* NiHg$_4$As$_4$P$_6$ in No. 216: r2SCAN+rVV10 density 7.04 g/cm³, energy above competing phases 122 meV/atom, cohesive energy 2.73 eV/atom, states at Fermi level 0.01 per eV per atom
* Zr$_2$W$_3$B$_3$ in No. 164: r2SCAN meta-GGA density 11.54 g/cm³, energy above competing phases 285 meV/atom, cohesive energy 7.07 eV/atom, states at Fermi level 0.30 per eV per atom
* Nb$_2$P$_4$O$_{15}$ in No. 2: r2SCAN meta-GGA density 3.04 g/cm³
* Bi$_2$Sb in No. 166: r2SCAN+rVV10 density 8.57 g/cm³, energy above competing phases 37 meV/atom, cohesive energy 2.60 eV/atom, states at Fermi level 0.13 per eV per atom [lab value: density 8.886 g/cm³ (287.15 K, specific gravity of Bi-Sb alloy)]
* Mg$_2$ZrSn in No. 129: r2SCAN meta-GGA density 4.66 g/cm³, energy above competing phases 222 meV/atom, cohesive energy 3.20 eV/atom, states at Fermi level 0.39 per eV per atom
* amorphous Hf72Si28 oxide: r2SCAN+rVV10 (remark: a learned potential made the glass) density 7.38 g/cm³
* VSbO$_4$ (vanadium antimonate) in No. 14: r2SCAN+rVV10 density 4.35 g/cm³, energy above competing phases 44 meV/atom, cohesive energy 5.29 eV/atom [lab value: VSbO4 (P42/mnm): density 5980 kg/m³, or 5.98 g/cm³]
* Sr$_6$In$_5$ in No. 71: r2SCAN meta-GGA density 4.57 g/cm³
* (NH$_4$)$_2$MoO$_4$ in No. 12: r2SCAN+rVV10 density 2.34 g/cm³ [lab value: (NH4)2MoO4 (phase not stated): density 2.276 g/cm³ (298 K)]
* Al$_4$C$_2$SeS in No. 7: r2SCAN meta-GGA density 3.18 g/cm³, energy above competing phases -10 meV/atom, cohesive energy 5.04 eV/atom
* Co$_3$Al$_4$ in No. 139: r2SCAN meta-GGA density 5.381 g/cm³, mean distance to the nearest neighbour 2.463 Å, lattice constant a 3.018 Å, lattice constant c 19.29 Å, mean distance from the Co site to its first shell of neighbours 2.504 Å
* Cd$_{32}$O$_{31}$F in No. 221, spin-restricted: r2SCAN+rVV10 density 8.23 g/cm³, cohesive energy 3.39 eV/atom, states at Fermi level 0.021 per eV per atom
* chalcopyrite zinc tin antimonide: r2SCAN+rVV10 density 5.72 g/cm³, energy above competing phases -41 meV/atom, cohesive energy 2.77 eV/atom [lab value: density 5.752 g/cm³ (chalcopyrite, X-ray)]
* NaInS$_2$ in No. 122: r2SCAN+rVV10 density 3.26 g/cm³, cohesive energy 3.54 eV/atom
* amorphous Si88B6Sr6 oxide: r2SCAN+rVV10 (remark: a learned potential made the glass) density 2.362 g/cm³, Young's modulus 64.875 GPa, mean coordination of the cations 4.108, mean bond length 1.711 Å, formation energy -2.963 eV/atom
* Ru$_3$AgCo$_3$ in No. 160: DFT (PBEsol) density 11.05 g/cm³, mean distance to the nearest neighbour 2.508 Å, lattice constant a 2.615 Å, lattice constant c 44.74 Å, mean distance from the Ag site to its 12 nearest neighbours 2.743 Å
* Ba$_2$Ni$_2$In in No. 166: r2SCAN+rVV10 (remark: elastically unstable) density 5.35 g/cm³
* Cr (chromium) in No. 223: r2SCAN meta-GGA density 7.54 g/cm³, energy above competing phases 355 meV/atom, cohesive energy 3.13 eV/atom, states at Fermi level 0.46 per eV per atom [lab value: density 7.152 g/cm³ (Cr3Si type); Cr (bcc, Im-3m): cohesive energy 4.12 eV per atom (heat of sublimation)]
* BaAg$_2$GaSe$_4$ in No. 121: r2SCAN meta-GGA density 5.880 g/cm³, mean distance to the nearest neighbour 2.594 Å, lattice constant a 7.144 Å, lattice constant c 8.175 Å, mean distance from the Ga site to its 4 nearest neighbours 2.412 Å
* RhH3 in R-3c: r2SCAN meta-GGA density 6.44 g/cm³, energy above competing phases 127 meV/atom, cohesive energy 3.01 eV/atom
* Y$_4$C$_5$ in No. 55: r2SCAN+rVV10 density 4.81 g/cm³, energy above competing phases 3 meV/atom, cohesive energy 6.70 eV/atom, states at Fermi level 0.35 per eV per atom
* Ga$_5$N$_2$PAs$_2$ in No. 160: r2SCAN meta-GGA density 5.297 g/cm³, mean distance to the nearest neighbour 2.161 Å, lattice constant a 3.662 Å, lattice constant c 45.13 Å, mean distance from the Ga site to its first shell of neighbours 2.235 Å
* BaCaPd$_4$Si$_4$ in No. 123: r2SCAN meta-GGA density 6.14 g/cm³, energy above competing phases 55 meV/atom, cohesive energy 4.66 eV/atom, states at Fermi level 0.53 per eV per atom
* Ag$_5$In in No. 123: r2SCAN meta-GGA density 9.923 g/cm³, mean distance to the nearest neighbour 2.867 Å, lattice constant a 3.438 Å, lattice constant c 9.264 Å, mean distance from the Ag site to its 10 nearest neighbours 2.911 Å
* Fr2TlScCl6 in Fm-3m: r2SCAN meta-GGA density 4.406 g/cm³, mean distance to the nearest neighbour 2.837 Å, lattice constant a 11.10 Å, mean distance from the Sc site to its 6 nearest neighbours 2.491 Å
* LiCa$_6$Ni$_5$N$_6$ in No. 10: DFT (PBEsol) density 3.97 g/cm³, energy above competing phases 8 meV/atom, states at Fermi level 0.28 per eV per atom
* amorphous W$_{0.4}$Ni$_{0.3}$P$_{0.2}$B$_{0.1}$: r2SCAN meta-GGA (remark: a learned potential made the glass) density 12.6 g/cm³
* Zr$_5$Nb$_2$ in No. 139: r2SCAN meta-GGA density 6.99 g/cm³
* Al$_5$Sb$_3$Te$_3$ in No. 8: r2SCAN meta-GGA density 4.34 g/cm³, energy above competing phases 23 meV/atom, cohesive energy 3.33 eV/atom
* Ba$_4$SrNiBi$_2$ in No. 55: r2SCAN+rVV10 density 5.88 g/cm³, energy above competing phases 69 meV/atom, cohesive energy 3.31 eV/atom, states at Fermi level 0.39 per eV per atom
* AgHfVO$_5$ in No. 15: r2SCAN meta-GGA density 6.08 g/cm³
* Mo2TeSe3 in Cmce: r2SCAN+D4 density 6.96 g/cm³, energy above competing phases 6 meV/atom